{"formula": "V2O3(SeO3)2", "sg": "No. 14", "case": "vanadium self-interstitial", "xc": "r2SCAN+rVV10 with HSE06 band edges", "remark": "further charges may be stable", "unpaired-spin count for q = +5": 0.00, "unpaired-spin count for q = +4": 1, "unpaired-spin count for q = +3": 2, "unpaired-spin count for q = +2": 3}
{"formula": "Pt2SnS6", "sg": "No. 12", "case": "vacant sulfur site (VS), crystallographic site 4i, (x, y, z) = (0.33, 0, 0.9)", "xc": "r2SCAN+rVV10 with HSE06 band edges", "remark": "further charges may be stable", "unpaired-spin count for q = +2": 0.00, "unpaired-spin count for q = +1": 1, "unpaired-spin count for q = 0": 0.00, "unpaired-spin count for q = -1": 1}
{"formula": "BaAlNbO5", "sg": "C2/c", "case": "Al vacancy", "xc": "r2SCAN with HSE06 band edges", "unpaired-spin count for q = +3": 0.00, "unpaired-spin count for q = +2": 1, "unpaired-spin count for q = +1": 0.00, "unpaired-spin count for q = -3": 0.00}
{"formula": "LiInMo3O8", "sg": "No. 156", "case": "vacant indium site (VIn)", "xc": "r2SCAN with HSE06 band edges", "unpaired-spin count for q = -2": 1, "unpaired-spin count for q = -3": 0.00}
{"formula": "CaZrV2O8", "sg": "I-4m2", "case": "V on Zr's site", "xc": "r2SCAN with HSE06 band edges", "unpaired-spin count for q = +1": 0.00, "unpaired-spin count for q = 0": 1, "unpaired-spin count for q = -1": 2}
{"formula": "Bi2MgO4", "sg": "C2/m", "case": "Ni on Mg's site", "xc": "r2SCAN with HSE06 band edges", "unpaired-spin count for q = +2": 0.00, "unpaired-spin count for q = +1": 1, "unpaired-spin count for q = 0": 2}
{"formula": "CdInSbTe", "sg": "No. 160", "case": "vacant indium site (VIn)", "xc": "r2SCAN+rVV10 with HSE06 band edges", "unpaired-spin count for q = +1": 0.00, "unpaired-spin count for q = -1": 0.00, "unpaired-spin count for q = -2": 1, "unpaired-spin count for q = -3": 0.00}
{"formula": "CdZnTe2", "sg": "P3m1", "case": "Fe on Zn's site", "xc": "r2SCAN+rVV10 with HSE06 band edges", "unpaired-spin count for q = +1": 5, "unpaired-spin count for q = 0": 4, "unpaired-spin count for q = -1": 3}
{"formula": "Cs2C2O4", "sg": "P21/c", "case": "N on O's site, site 4e at 0.23 0.05 0.33", "xc": "r2SCAN with HSE06 band edges", "unpaired-spin count for q = +1": 0.00, "unpaired-spin count for q = 0": 1, "unpaired-spin count for q = -1": 0.00}
{"formula": "Li4SrP2", "sg": "R-3m", "case": "P vacancy", "xc": "r2SCAN with HSE06 band edges", "remark": "further charges may be stable", "unpaired-spin count for q = +2": 1, "unpaired-spin count for q = +1": 0.00}
{"formula": "ScGa7N8", "sg": "No. 8", "case": "vacant scandium site (VSc)", "xc": "r2SCAN with HSE06 band edges", "unpaired-spin count for q = +3": 0.00, "unpaired-spin count for q = +1": 0.00, "unpaired-spin count for q = 0": 3, "unpaired-spin count for q = -1": 2, "unpaired-spin count for q = -2": 1, "unpaired-spin count for q = -3": 0.00}
{"formula": "CaBi2O4", "sg": "No. 15", "case": "oxygen self-interstitial (O_i)", "xc": "r2SCAN with HSE06 band edges", "unpaired-spin count for q = +2": 0.00, "unpaired-spin count for q = 0": 0.00, "unpaired-spin count for q = -1": 1, "unpaired-spin count for q = -2": 0.00}
{"formula": "KCuS", "sg": "No. 62", "case": "phosphorus substituting for sulfur (PS)", "xc": "r2SCAN+rVV10 with HSE06 band edges", "unpaired-spin count for q = 0": 1, "unpaired-spin count for q = -1": 0.00}
{"formula": "Y3Au3Bi4", "sg": "I-43d", "case": "Y vacancy", "xc": "r2SCAN+rVV10 with HSE06 band edges", "remark": "further charges may be stable", "unpaired-spin count for q = 0": 1, "unpaired-spin count for q = -1": 0.00, "unpaired-spin count for q = -3": 0.00}
{"formula": "orthorhombic Ta3N5", "case": "iron substituting for tantalum (FeTa), Wyckoff position 8f (0, 0.13, 0.56)", "xc": "r2SCAN with HSE06 band edges", "remark": "further charges may be stable", "unpaired-spin count for q = +2": 3, "unpaired-spin count for q = -1": 4, "unpaired-spin count for q = -2": 5, "unpaired-spin count for q = -3": 4}
{"formula": "r-BS", "sg": "R-3m", "case": "S vacancy", "xc": "r2SCAN+rVV10 with HSE06 band edges", "unpaired-spin count for q = +1": 1, "unpaired-spin count for q = 0": 0.00, "unpaired-spin count for q = -2": 0.00}